DFT results

orthorhombic CsHoCdTe3 in No. 63, vacancy on the cesium sublattice (V_Cs), at the defect's most favorable μ limit / r2SCAN+rVV10 with HSE06 band edges / formation energy E_f of the defect with charge 0 for a Fermi level at the top of the valence band: 1.19 eV / formation energy E_f of the defect with charge -1 for a Fermi level at the top of the valence band: 1.23 eV